ZnF<sub>2</sub>(100)/Rb<sub>2</sub>PtS<sub>2</sub>(011) junction; r²SCAN+rVV10; work of separation 0.335 J/m²; shortest distance across 2.78 Å; interface dipole 1.79 eV
FeYO<sub>4</sub> (I4<sub>1</sub>/amd); r²SCAN+U; bulk modulus 127 GPa